First-principles data

formula & symmetry & case & method & remark & formation energy for E$_F$ in the middle of the band gap [eV] \\
\hline
ZnIn$_2$Te$_3$Se & P1, triclinic & N substitutional on Te (NTe), under growth conditions most conducive to the defect, on the 1a site at (0.39, 0.36, 0.73) & r2SCAN+rVV10 with HSE06 band edges & further charges may be stable & 2.80 \\
strontium nitride fluoride (Sr$_2$NF) & Fd-3m, cubic & Li substitutional on Sr (LiSr), in the growth limit that most favours this defect & r2SCAN with HSE06 band edges & further charges may be stable & 1.11 \\
CaAgBi & P6$_3$mc, hexagonal & Li substitutional on Ca (LiCa), in the growth limit that most favours this defect & r2SCAN+rVV10 with HSE06 band edges & - & -0.10 \\
MgHgSn$_2$As$_4$ & I-4, tetragonal & O substitutional on As (OAs), in the growth limit that most favours this defect & r2SCAN+rVV10 with HSE06 band edges & - & 2.69 \\
potassium telluride (K$_2$Te) & Fm-3m, cubic & Li interstitial ($\mathrm{Li_{i}}$), in the growth limit that most favours this defect & r2SCAN+rVV10 with HSE06 band edges & further charges may be stable & 0.16 \\
Ag$_2$ZnIn$_2$S$_5$ & Cm, monoclinic & Ag monovacancy (VAg), under growth conditions most conducive to the defect, on the 2a site at (0.21, 0, 0.21) & r2SCAN with HSE06 band edges & - & 0.26 \\
indium antimonide-I & - & C substitutional on Sb (CSb), in the growth limit that most favours this defect & r2SCAN+rVV10 with HSE06 band edges & - & 2.86 \\
Ba$_5$Se$_4$S & Immm, orthorhombic & S-on-Se antisite (SSe), lattice site 4j, frac. coords. 0.5 0 0.1, grown under conditions where the defect forms most readily & r2SCAN+rVV10 with HSE06 band edges & - & 0.14 \\
WMoS$_4$ & Cmm2, orthorhombic & Re substitutional on Mo (ReMo), in the growth limit that most favours this defect & r2SCAN+rVV10 with HSE06 band edges & - & 0.73 \\
PtN2S2 & C2/m & N vacancy, in equilibrium with the phases into which the crystal would decompose & r2SCAN+rVV10 with HSE06 band edges & - & 2.75 \\
Ag$_2$GeTeS$_2$ & Imm2, orthorhombic & Te-on-Ge antisite (TeGe), in the growth limit that most favours this defect & r2SCAN+rVV10 with HSE06 band edges & - & 1.41 \\
HgCdTe$_2$ & P3m1, trigonal & Li substitutional on Cd (LiCd), in the growth limit that most favours this defect & r2SCAN+rVV10 with HSE06 band edges & - & 0.34 \\
Pr$_2$MoB$_2$O$_9$ & P-1, triclinic & B monovacancy (VB), Wyckoff position 2i (0.24, 0.75, 0.84), at the chemical potential limit that most favours the defect & r2SCAN with HSE06 band edges & further charges may be stable & 3.63 \\
ZnMoTeO$_6$ & P2$_1$2$_1$2, orthorhombic & Mo-on-Te antisite (MoTe), in the growth limit that most favours this defect & r2SCAN+rVV10 with HSE06 band edges & further charges may be stable & 1.71 \\
calcium cyanamide (CaCN$_2$) & R-3m, rhombohedral & Li interstitial ($\mathrm{Li_{i}}$), in the growth limit that most favours this defect & r2SCAN with HSE06 band edges & further charges may be stable & 0.08 \\
Ruddlesden-Popper strontium orthotitanate & I4/mmm, tetragonal & Pr substitutional on Sr (PrSr), in the growth limit that most favours this defect & r2SCAN with HSE06 band edges & Its formation energy is below zero at every Fermi level, so either the crystal takes up this defect in bulk, or a competing phase that would limit it isn't listed & -2.30 \\